## K₂GeTe₄ [P2₁/c, #14]
r2SCAN+rVV10 results
formation energy from the elements: -0.65 eV atom⁻¹

## LiBaBO₃ [P2₁/c, #14], 300 K
r2SCAN results
cubic anharmonic force as a percentage of the harmonic force at classical thermal displacements: 16

## Ho₃AlC₃ [Pnma, #62]
r2SCAN results
volume per atom: 15.3 Å3/atom

## C2H7N3S2 [P-1]
rVV10 results
G_VRH: 10.60 GPa
polycrystalline Young's modulus (Hill): 27.70 GPa
Poisson's ratio from the Hill-averaged bulk and shear moduli: 0.306

## C11H11BrO2S [P-1]
r2SCAN+rVV10 results
V_zz at the S nucleus: -1.20 ×10²¹ V/m²
EFG asymmetry (S): 0.15
S NQCC (absolute value): 2.01 MHz
position of the highest-frequency peak in the sulfur NQR spectrum: 1.01 MHz
V_zz at the Br nucleus: 72.5 ×10²¹ V/m²
EFG asymmetry (Br): 0.12

## Sc₄CuO₇ [C2/m, #12]
LDA results
remark: doubtful: it includes the strain energy of another functional's geometry
formation energy from the elements: -3.26 eV atom⁻¹

## P-4m2 CdZnTe2(001) [zincblende (100)] on Pnnm RuAs2(101)
r2SCAN+rVV10 with HSE06 band edges results
conduction band offset (CdZnTe₂ relative to RuAs₂): 0.23 eV

## PrSbO4 [P21/c]
r2SCAN results
energy separation between the two highest valence bands: 0.00 eV